With r2SCAN, we obtain for orthorhombic Zr5Ga6 [Cmmm, No. 65] a C44 of 70.8 GPa, a C55 of 124 GPa and a C66 of 69.3 GPa.
With PBEsol, we obtain for tetragonal AgHfPd [P4/nmm, No. 129] a volume of 17 A^3/atom.
With r2SCAN, we obtain for orthorhombic Ba5Nb2O10 (110) [Cmc21, No. 36] (terminated by a half layer of Ba4O2 over O) an outward displacement of the outermost O atoms relative to the slab centre of -0.11 Å.
With r²SCAN+rVV10, we obtain for amorphous TiO2-Ta2O5-ZrO2 (molar ratio 47.9:22.7:29.4) (remark: a learned potential made the glass; this method failed its lab check; its conductivities tend to be low) an Allen-Feldman thermal conductivity at 100 K of 0.402 W/(m·K), an Allen-Feldman thermal conductivity at 150 K of 0.572 W/(m·K), an Allen-Feldman thermal conductivity at 200 K of 0.699 W/(m·K), an Allen-Feldman thermal conductivity at 250 K of 0.792 W/(m·K), an Allen-Feldman thermal conductivity at 400 K of 0.947 W/(m·K) and an Allen-Feldman thermal conductivity at 500 K of 0.997 W/(m·K).
With r2SCAN, we obtain for tetragonal Hf2FeIr9 [P4/mmm, No. 123] a C11 of 442 GPa, a C12 of 230 GPa, a C13 of 232 GPa, a C33 of 451 GPa, a C44 of 209 GPa and a C66 of 218 GPa.
Calculations on rhombohedral Ca3Pt7Zn2 [R-3m, No. 166] with r2SCAN yield a Ca-3d N(EF) per eV per Ca atom of 0.21, a Pt-5d N(EF) per eV per Pt atom of 0.49 and a Zn-3d N(EF) per eV per Zn atom of 0.011.
With r2SCAN, we obtain for orthorhombic La2Zn3Si6 [Cmcm, No. 63] an ε2^inter(0.5 eV) of 21, an ε2^inter(0.75 eV) of 17, an ε2^inter(1 eV) of 17, an ε2^inter(1.25 eV) of 17, an ε2^inter(1.5 eV) of 22 and an ε2^inter(2 eV) of 26.
With a dielectric-dependent hybrid with spin–orbit coupling, we obtain for the AgNbO3/NaSbO3 heterojunction, strained to PbTiO3 (001) a valence band offset (AgNbO3 relative to NaSbO3) of 1.41 eV, a calculated energy gap of AgNbO3 of 2.32 eV and a calculated energy gap of NaSbO3 of 3.07 eV.